Calculated properties

Ba3In2Sn3 (Cmcm)
functional: PBEsol
total magnetic moment: 0.00 μB per formula unit

PdNiCo$_4$Y$_6$ (I4/mmm, No. 139)
functional: optB88-vdW
remark: another spin order may be lower
magnetic moment: 2.16 μB/formula unit

RuCo$_3$ (Pm$\bar{3}$m, No. 221)
functional: r²SCAN
net magnetic moment: 7.22 μB per formula unit

SnSr$_2$S$_4$ (Ama2, No. 40)
functional: r²SCAN
magnetic moment: 0.00 μB/formula unit

Ti3TaMn4 (Pmmm)
functional: r²SCAN
magnetic moment: 2.49 μB/formula unit

Ta$_2$BTe$_2$ (R$\bar{3}$m, No. 166)
functional: r²SCAN
total spin moment: 0.00 μB/formula unit

Sn5Se6 (R-3m)
functional: optB86b-vdW
net magnetic moment: 0.00 μB per formula unit

Ag$_2$KCl$_3$ (Immm, No. 71)
functional: r2SCAN+rVV10
total spin moment per formula unit: 0.00 μB

TlLa2CuTe4 (Cmcm)
functional: r2SCAN+rVV10
magnetic moment: 0.00 μB/formula unit

Hf$_4$CN$_3$ (I4/mmm, No. 139)
functional: PBEsol
magnetic moment: 0.00 μB per formula unit

Al$_5$AgTe$_2$Se$_6$ (C2, No. 5)
functional: r2SCAN+rVV10
net moment m per formula unit: 0.00 μB

MoRuScCdBa$_4$O$_{12}$ (Pmmn, No. 59)
functional: r2SCAN+U+rVV10
magnetic moment: 0.00 μB per formula unit